r²SCAN+rVV10 predicts that cubic MgTe8Y6 [No. 225] has a Fermi-level density of states g(EF) in the presence of SOC of 0.28 per eV per atom.
GGA-PBEsol gives orthorhombic NbP4Ta3 [No. 44] a formation energy of -1.05 eV atom⁻¹.
r²SCAN gives orthorhombic Ge3NiTb [No. 65] a compression modulus of 108 GPa.
HSE06 with r²SCAN's spin-orbit shift gives monolayer MgAl2Se4 stacked on monolayer BiOBr a theoretical energy gap of BiOBr of 3.08 eV and a theoretical energy gap of MgAl2Se4 of 2.10 eV.
HSE gives Ca on Al's site next to a vacancy of Al in wurtzite AlN [P63mc] (remark: Ca_Al–v_Al(-4) may not be converged; Ca_Al–v_Al can rearrange into a lower defect) a magnetic moment (q = -4) of 0 Bohr magnetons.
GGA-PBEsol gives tetragonal AgCa2Y [No. 99] a formation energy of -0.12 eV atom⁻¹.
r²SCAN gives the (312) surface of Ni5GeSi [P4/mmm] (no spin) a surface formation energy of 2.05 J m-2.
r²SCAN gives tetragonal Ag2CaLa [No. 123] a reflectance at 450 nm of 48 %, a reflectance at 550 nm of 49 %, a reflectance at 633 nm of 48 % and a reflectance at 650 nm of 49 %.
r²SCAN+rVV10 shifted to the HSE06 gap gives Fr2PBr5 [I4mm] a zero-frequency electronic refractive index of 1.97, a high-frequency dielectric constant of 3.90, a 589 nm refractive index of 2.08, an optical anisotropy Δn in the long-wavelength limit of 0.230, a birefringence (λ = 589 nm) of 0.313 and a reciprocal dispersive power of 11.
r²SCAN with HSE06 band edges predicts that carbon replacing silicon in hexagonal Si2W [No. 180] (in the growth limit that most favours this defect) has a formation energy (charge -2, Fermi level at VBM) of 4.49 eV and a formation energy (charge -4, Fermi level at VBM) of 4.96 eV.
r²SCAN+rVV10 gives rhombohedral Br8HgRb6 [No. 148] an electric field gradient (EFG) Vzz at rubidium nuclei of 1.67 ×10²¹ V/m², an asymmetry parameter η of the Rb EFG tensor of 0.92, a Rb quadrupolar coupling magnitude of 5.40 MHz and a max. NQR freq. (Rb) of 3.05 MHz.
r²SCAN gives cubic Ga3Ti [No. 221] an avg. Bader charge (Ti) of 1.18 e and an avg. Bader charge (Ga) of -0.39 e.